DFT results

| Crystal | Space group | Method | Result |
|---|---|---|---|
| CsSc3Te4 | #164 | r²SCAN+rVV10 | conventional cell volume 243.8 Å³; number of atoms in the cell 8 |
| α-NaFeO2-type HfN2Sr | - | r²SCAN+rVV10 | conventional cell volume (hexagonal axes) 169.8 Å³; number of formula units Z 3 |
| Au10BiSr | #47 | r2SCAN | conventional cell volume 252.6 Å³; number of atoms in the cell 12 |
| Mg2O24S6SnTi | #146 | r²SCANh | conventional cell volume (hexagonal axes, 102 atoms) 1354 Å³ |
| Cu2HoInPd2 | #115 | r2SCAN | conventional cell volume 199.2 Å³; number of formula units Z 2 |
| Ba4O12P3Zn | #164 | r2SCAN | conventional cell volume (Z = 2) 582.0 Å³ |
| GeSSe | #5 | PBEsol | conventional cell volume 494.0 Å³; number of atoms in the cell 24 |
| AlB3Fe3Ga | #51 | r2SCAN | conventional cell volume (Z = 2) 155.4 Å³ |
| Ba8Ca7CdF56Mo8 | #1 | r²SCAN+U | conventional cell volume (Z = 1) 1205 Å³ |
| SnCd2ZnO4 | P3m1 | PET-OMat-S (machine-learned potential) | conventional cell volume (Z = 1) 132.2 Å³ |
| Cs4Li4RbTe4 | #139 | r²SCAN+rVV10 | conventional cell volume 999.7 Å³; number of formula units Z 2 |
| CCr2La2Si2 | #139 | PBEsol | conventional cell volume (14 atoms) 249.1 Å³ |